Calculations on rhombohedral Co$_{2}$Ni$_{3}$Si$_{10}$ (cobalt nickel silicide) (R$\bar{3}$m) with MACE-MPA-0 (machine-learned potential) yield a conventional cell volume (hexagonal axes, Z = 3) of 595.9 Å³ and a volume per atom of 13.24 Å³.
Calculations on HfGeO4 (P-4m2) with PBE yield a volume of the conventional unit cell (Z = 1) of 65.14 Å³.
Calculations on LiIn (Pm-3m) with PBEsol yield a cell volume V (2 atoms) of 37.57 Å³.
Calculations on tetragonal CuInI$_{2}$ (copper indium iodide) (I$\bar{4}$2d) with HSE06+D3 yield a unit cell volume of 497.1 Å³, a number of formula units Z of 4 and a volume per atom of 31.07 Å³.
With PET-OMat-S (machine-learned potential), we obtain for Ti4Al2CN (P-3m1) a volume of the unit cell (Z = 1) of 109.2 Å³.
With PBE, we obtain for orthorhombic Ge$_{4}$Sn$_{2}$S$_{4}$TeSe (Amm2) a cell volume (Z = 2) of 579.0 Å³.
Calculations on famatinite-type Cu$_{3}$SbSe$_{4}$ with HSE06 yield a volume of the conventional unit cell (Z = 2) of 367.0 Å³.
Calculations on PbBiSbTe4 (I-4m2) with vdW-DF-C09 yield a cell volume V of 495.1 Å³ and a number of formula units Z of 2.
With B3LYP, we obtain for fluorite-type Ga$_{2}$Au a unit cell volume of 252.2 Å³ and a number of formula units Z of 4.
Calculations on triclinic Ca$_{2}$Y$_{2}$Fe$_{3}$O$_{9}$ (calcium yttrium iron oxide) (P1) with r²SCAN yield a cell volume (Z = 1) of 193.1 Å³ and a volume per atom of 12.07 Å³.
With r²SCAN, we obtain for tetragonal LiCrTaO$_{6}$ (lithium chromium tantalum oxide) (P$\bar{4}$2$_{1}$m) a unit-cell volume of 190.4 Å³ and a number of atoms in the cell of 18.
Calculations on hexagonal TmIr$_{3}$B$_{2}$ (thulium iridium boride) (P6/mmm) with r²SCAN yield a unit cell volume (Z = 1) of 79.20 Å³.
With r2SCAN+rVV10, we obtain for La5BiS9 (Cmc21) a unit cell volume of 1530 Å³ and a number of atoms in the cell of 60.
With r2SCANh, we obtain for rhombohedral TiVO$_{3}$ (titanium vanadium oxide) (R$\bar{3}$) a cell volume V (hexagonal axes, Z = 6) of 309.9 Å³.
Calculations on orthorhombic intermetallic YAgAl (Pnma) with r²SCAN yield a conventional cell volume (Z = 4) of 257.4 Å³ and a volume per atom of 21.45 Å³.
Calculations on tetragonal intermetallic Sr$_{2}$CaZn$_{2}$ (I4/mmm) with r²SCAN yield a cell volume V (Z = 2) of 319.7 Å³.
Calculations on orthorhombic intermetallic HfAl$_{2}$Ga (F222) with r²SCAN yield a unit-cell volume (16 atoms) of 268.3 Å³.
Calculations on monoclinic LaZnHfAs$_{3}$ (lanthanum zinc hafnium arsenide) (P2$_{1}$/m) with PET-MAD-S 1.6 (machine-learned potential) yield a unit cell volume of 275.8 Å³, a number of atoms in the cell of 12 and a volume per atom of 22.98 Å³.
With PBE, we obtain for orthorhombic SnSi$_{5}$ (tin silicide) (Imm2) a cell volume of 271.2 Å³ and a number of atoms in the cell of 12.
With r2SCAN+U, we obtain for monoclinic BaFe$_{2}$TiO$_{6}$ (barium iron titanium oxide) (C2/m) a volume of the conventional unit cell of 516.8 Å³ and a number of formula units Z of 4.
Calculations on monoclinic Zr$_{2}$Hf$_{2}$Se$_{4}$Te$_{3}$S (Cm) with vdW-DF-cx yield a cell volume V of 626.2 Å³ and a number of formula units Z of 2.
Calculations on tetragonal intermetallic Ca$_{4}$ZnAl (P4/mmm) with r²SCAN yield a conventional cell volume of 184.8 Å³, a number of formula units Z of 1 and a volume per atom of 30.80 Å³.
Calculations on silver subfluoride (Ag$_{2}$F) (P$\bar{3}$m1) with rev-vdW-DF2 yield a unit-cell volume (Z = 1) of 44.76 Å³.
Calculations on TiNiSi2 (P4/nmm) with HSE06 yield a unit cell volume (8 atoms) of 104.9 Å³.
With r²SCAN, we obtain for tetragonal intermetallic TaCu$_{2}$Al (P4/mmm) a cell volume V of 55.04 Å³ and a number of formula units Z of 1.
With r²SCAN, we obtain for LuCuSb2 (P4/nmm) a unit-cell volume of 176.0 Å³ and a number of formula units Z of 2.
With PBEsol, we obtain for TaRuNiPt (Pmmm) a unit cell volume of 55.47 Å³ and a number of formula units Z of 1.
Calculations on cubic Sn$_{3}$Ge$_{5}$ (tin germanide) (P$\bar{4}$3m) with MACE-MPA-0 (machine-learned potential) yield a unit cell volume of 219.0 Å³ and a number of formula units Z of 1.
With r²SCAN, we obtain for trigonal PdAcTeO$_{6}$ (P$\bar{3}$1c) a volume of the conventional unit cell of 264.2 Å³ and a number of formula units Z of 2.
With PBEsol, we obtain for Ba2Ir2CoRhB4 (C222) (remark: doubtful: it relaxed to a cell whose proportions differ from the given one's by over 8%) a unit cell volume (Z = 2) of 331.3 Å³.
Calculations on tetragonal Cd$_{2}$NF (I4$_{1}$/amd) with HSE06+D3 yield a unit-cell volume of 226.1 Å³, a number of atoms in the cell of 16 and a volume per atom of 14.13 Å³.
With r²SCAN, we obtain for orthorhombic ordered ZnGa$_{0.6}$Al$_{0.4}$AsS (Pmm2) a volume of the conventional unit cell of 423.4 Å³ and a number of atoms in the cell of 20.